Calculated properties

vanadium dioxide [Pmc2_1]; revTPSS (remark: not the ground state); net magnetic moment: 0.00 μB/formula unit
Mo2FeKO8 [P-3m1]; HSE06 hybrid DFT (remark: other calculations of this phase find no net moment); net magnetic moment: 5.00 μB/formula unit
PbFrAt3 [R-3c]; r²SCAN+rVV10; net magnetic moment: 0.00 μB/formula unit
Ti8Si [Cmmm]; r2SCAN meta-GGA (remark: the magnetic order is undecided); net magnetic moment: 0.31 μB/formula unit
FeCoIn [I4mm]; r2SCAN meta-GGA (remark: another spin order may be lower); net magnetic moment: 4.59 μB/formula unit
lutetium tantalate [I4_1/a]; r2SCAN meta-GGA; net magnetic moment: 0.00 μB/formula unit
Nb2TiC3 [Immm]; r2SCAN meta-GGA; net magnetic moment: 0.00 μB/formula unit
Mo11Ta12PdO48 [Fmmm]; r²SCAN+U; net magnetic moment: 0.00 μB/formula unit